First-principles data

compound  space group  case  functional  remark  result
CaLaPdSi3  Fmmm  -  DFT-r2SCAN  -  electronic DOS at the Fermi energy 0.19 per eV per atom
Sr2O(CN2)  R-3m  La on Sr's site, in the growth that favours it most  r2SCAN with HSE06 band edges  further charges may be stable  ΔEf(q = +1) with the Fermi energy at the VBM -2.79 eV
CaSc4Te6  Cmcm  -  r2SCAN+rVV10  -  electronic density of states N(EF) with SO coupling 0.46 per eV per atom
VN on a GaSb(001) substrate  -  -  r2SCAN with HSE06 band edges  this method failed a lab check: a barrier's change between two contacts on one III–V crystal; this method failed a lab check: a barrier's change between two nitrides or other such compounds on Si or Ge  Schottky barrier to the conduction band 0.42 eV; Schottky barrier to the valence band 0.11 eV
MgRh5  P-62m  -  DFT-r2SCAN  -  lowest optical-branch frequency at the BZ center (negative for an imaginary mode) 129.7 cm⁻¹
AlRh7  Fm-3m  neutral v_Rh (next to 2 Al and 10 Rh), 32-atom host supercell  LAK  -  D(E) averaged from about 0.4 eV below to about 0.4 eV above EF 0.969 states/eV per atom
Cu2O8Ti3  C2/m  at a temperature of 300 K  DFT-r2SCAN  -  size of cubic forces relative to harmonic forces in per cent for classical thermal motion 16; percentage contribution of four-phonon processes to the scattering of heat-carrying phonons 16; percentage of κ_lat carried by phonon coherences 26
As2Ca2CsK  P4mm  -  LDA+SOC  -  electron effective mass m* 0.24 m_e
GaIn2N4Sc  C2/m  +3% (010) biaxial strain  DFT-PBEsol  -  lowest optical-branch frequency at the BZ center (negative for an imaginary mode) -91.00 cm⁻¹
NbNi2Ti  Pm  -  DFT-r2SCAN  -  magnetization M 0.00 μ_B/atom
Na2O12SrV4  P4/nbm  -  DFT-r2SCAN  -  frequency of the most intense Raman mode 986 cm⁻¹; area percentage of the strongest Raman peak 28; differential Raman cross section per unit volume of the strongest line 300 ×10⁻⁹ per cm per sr; Raman efficiency summed over all modes 1100 ×10⁻⁹ per cm per sr; mean optical dielectric constant 3.28
SbSiTe3  C2/m  -  HSE06+D3  -  magnetization M 0.00 μ_B/atom